{"formula": "orthorhombic Ag2MgScF7", "sg": "Imm2", "xc": "r2SCAN", "remark": "signs depend on the cell's orientation", "SHG coefficient d33 [pm/V]": 0.16, "SHG coefficient d32 [pm/V]": 0.16, "SHG coefficient d31 [pm/V]": 0.09}
{"formula": "hexagonal Ba(BF4)(PF6)", "sg": "P-62m", "xc": "r2SCAN", "remark": "signs depend on the cell's orientation", "SHG coefficient d11 [pm/V]": 0.04}
{"formula": "WMoSe3S", "sg": "P-6m2", "xc": "r2SCAN", "remark": "signs depend on the cell's orientation", "SHG coefficient d22 [pm/V]": -18.7}